DFT results

Compound, Symmetry, Case, Theory, Remark, Total energy with respect to the P2/m configuration with 46% unlike-atom pairs [meV/atom]
Sc4PAsBi2, Imma, C2/m order with 62% unlike pairs, MS0, doubtful: it includes the strain energy of another functional's geometry, 43.86